B1 YbAs / HSE06 hybrid DFT / cell volume: 194.5 Å³ / number of atoms in the cell: 8
hexagonal perovskite Ba5Nb4O15 / DFT-LDA / cell volume: 328.1 Å³ / number of atoms in the cell: 24 / volume per atom: 13.67 Å³
ReCoOsIr5 (space group P4/nmm) / r2SCAN meta-GGA / cell volume (16 atoms): 222.6 Å³
Ra3Sn2O7 (space group I4/mmm) / r2SCAN meta-GGA / cell volume: 390.2 Å³ / number of atoms in the cell: 24
Ca2BiNbO6 (space group C2/m) / r2SCAN meta-GGA / cell volume (Z = 2): 279.2 Å³
La5P4S (space group I4/mmm) / r2SCAN meta-GGA / cell volume: 549.0 Å³ / number of atoms in the cell: 20 / volume per atom: 27.45 Å³
ZrCu5Ga (space group P4/mmm) / r²SCAN+SOC / cell volume (7 atoms): 101.7 Å³
K2NaLu3O6 (space group C2/m) / r2SCAN meta-GGA / cell volume (Z = 2): 353.8 Å³
Zr2VSe6 (space group C2/m) / r²SCAN+D3(BJ) / cell volume: 441.1 Å³ / number of formula units Z: 2 / volume per atom: 24.51 Å³
CsRb2ScCl6 (space group P21/c) / r²SCAN+rVV10 / cell volume (20 atoms): 653.0 Å³
LaInSe2 (space group R-3m) / r2SCAN meta-GGA / cell volume (hexagonal axes): 383.3 Å³ / number of atoms in the cell: 12
TiRhZn (space group P4mm) / PET-OMat-S (machine-learned potential) / cell volume: 89.66 Å³ / number of atoms in the cell: 6
Na2ZrCl6 (space group I4/m) / r2SCAN meta-GGA / cell volume: 495.8 Å³ / number of formula units Z: 2
Hf4Co2AsP (space group Pm) / r2SCAN meta-GGA / cell volume: 132.2 Å³ / number of atoms in the cell: 8
HfZrSiGeO8 (space group I-4m2) / MACE-MPA-0 (machine-learned potential) / cell volume: 278.9 Å³ / number of atoms in the cell: 24 / volume per atom: 11.62 Å³
Mg3N2 (space group P-3m1) / r²SCAN+rVV10 / cell volume: 56.85 Å³ / number of atoms in the cell: 5
Mo3Ni (space group Pm-3m) / SCAN / cell volume (Z = 1): 56.73 Å³ / volume per atom: 14.18 Å³
Ti2RhSi2 (space group P4/mbm) / r2SCAN meta-GGA / cell volume (10 atoms): 145.2 Å³
Ni3ZnB2 (space group C2/m) / r2SCAN meta-GGA / cell volume (24 atoms): 220.3 Å³
NbNi2In (space group P4/mmm) / SCAN / cell volume (4 atoms): 60.06 Å³
CdHg2S3 (space group P1) / rVV10 / cell volume: 287.3 Å³ / number of atoms in the cell: 12
CaPb (space group P4/mmm) / DFT-LDA / cell volume (Z = 1): 54.54 Å³
Co2OF3 (space group Imma) / r²SCAN+U / cell volume: 265.4 Å³ / number of formula units Z: 4
SrNi2S3 (space group P41212) / r2SCAN meta-GGA / cell volume: 481.9 Å³ / number of formula units Z: 4